DFT results

Formula  Symmetry  Functional  Remark  Result
α-NaFeO2-type HfSrN2  -  HSE06  -  magnetic moment 0.00 μB per formula unit
orthorhombic Nb3Ta2O12  Pbcn  r2SCAN  the magnetic order is undecided  magnetic moment per formula unit 0.76 μB
orthorhombic AlCd2CuS4  Pmn2_1  HSE06+D3  -  magnetic moment per formula unit 0.00 μB
orthorhombic Li2MnCO3F2  Pbam  r2SCAN  -  net moment per formula unit 0.00 μB
orthorhombic AlLiCs2As2  Pmma  optB86b-vdW  -  total magnetic moment 0.00 μB/formula unit
tetragonal Zn3Rh4W  P4/mmm  r2SCAN  -  total spin moment 0.00 μB per formula unit
tetragonal Al2MgSiAs4  I-42m  r2SCAN  -  total magnetic moment 0.00 μB/formula unit
tetragonal GaFeCo2  P4/mmm  r2SCAN+rVV10  other calculations of this phase find no net moment  total magnetic moment per formula unit 5.11 μB
Ag2BiCu4O8  I4/mmm  r2SCAN  -  total spin moment 1.1 μB per formula unit
Li5Ni2Fe5O12  Cm  r2SCAN+U  -  total magnetic moment 0.00 μB per formula unit
Zr12Tl3Sn  Pmmm  r2SCAN  the magnetic order is undecided  total magnetization 1.64 μB per formula unit
SrNi4Si  Pnma  r2SCAN  the magnetic order is undecided  total spin moment 0.93 μB per formula unit
hexagonal Mo3W3Cs2Se6  P-6  r2SCAN+rVV10  -  net magnetic moment 0.00 μB per formula unit
LaCr4Al8  I4/mmm  PBE  -  net magnetic moment 0.00 μB per formula unit
anti-bixbyite Be3P2  -  r2SCAN+rVV10  -  total spin moment 0.00 μB per formula unit
trigonal SiAsH  P3m1  r2SCAN+rVV10  -  magnetic moment 0.00 μB per formula unit